Simulation summary

[hybrid DFT (HSE06)] MoPt2Zn (space group P4/mmm): bulk elastic modulus = 231 GPa
[DFT (r2SCAN)] Th3B2C3 (space group P2/m): bulk elastic modulus = 126 GPa
[DFT (r2SCAN)] Heusler Ru2CrGe: bulk elastic modulus = 252 GPa
[DFT (r2SCAN)] La2W2N5H (space group Amm2): bulk elastic modulus = 206 GPa
[SevenNet-l3i5 (machine-learned potential)] BaRu2Ga5 (space group Immm) (remark: doubtful: it relaxed to a cell whose proportions differ from the given one's by over 8%): bulk elastic modulus = 25 GPa
[DFT (r2SCAN)] Tb3ONSe2 (space group C2/m): bulk elastic modulus = 80 GPa
[DFT (r2SCAN)] PuPO4 monazite: bulk elastic modulus = 119 GPa
[hybrid DFT (HSE06)] Cs2SrCdBi2 (space group P-4m2): bulk elastic modulus = 16 GPa